ordered Sn<sub>0.25</sub>Ge<sub>0.75</sub>S (No. 6), free carriers (electrons) by r²SCAN + SOC (remark: The undoped crystal's own electrons and holes change the coefficient by 10 μV/K or more up to 10¹⁸ per cm³ at 900 K, and the second set's often at heavier doping and lower temperature too. Those values hang on the gap, and on giving electrons and holes the same relaxation time. r2SCAN usually makes a gap too narrow. HSE06 gives these bands a gap of 1.45 eV) => Seebeck coefficient at 900 K (doping 1e+18 per cm³) -673 μV/K, Seebeck coefficient at 900 K (doping 1e+19 per cm³) -487 μV/K, Seebeck coefficient at 900 K (doping 1e+20 per cm³) -293 μV/K, Seebeck coefficient at 900 K (doping 1e+21 per cm³) -123 μV/K
Ag4Au2TaNbSe3S5 (Pm) by DFT-PBEsol => longitudinal speed of sound in a polycrystal 2.980 km/s, transverse speed of sound in a polycrystal 1.622 km/s, elastic Debye temperature 180.7 K
Ga<sub>5</sub>InTe<sub>3</sub>Se<sub>3</sub>, neutral Se-on-Te antisite (site 1 of 3) in a sheet, supercell of 36 atoms by r²SCAN+D3(BJ)-ATM => electron affinity 3.5 eV
Sn<sub>3</sub>PtRh<sub>2</sub>La<sub>3</sub> (No. 189) by DFT-r2SCAN => resistivity times mean free path along worst axis 33.4 ×10⁻¹⁶ Ω m²
Rh<sub>5</sub>RuTa<sub>6</sub> (No. 71) by DFT-r2SCAN => interband ε2 (3 eV) 21, interband ε2 (5 eV) 12
CoMnGe (No. 189), (10-10) face, 10.5 Å thin film by DFT-HSE06 => calculated band gap 0.0 eV
ZnCd<sub>2</sub>Hg<sub>3</sub>P<sub>12</sub> (No. 20) by DFT-HSE06 => calculated band gap 1.1 eV
Fe<sub>2</sub>NpSi<sub>2</sub> (No. 139), biaxially strained by +4.5% in the (001) plane, cell otherwise fixed by DFT (LDA) => calculated band gap 0.0 eV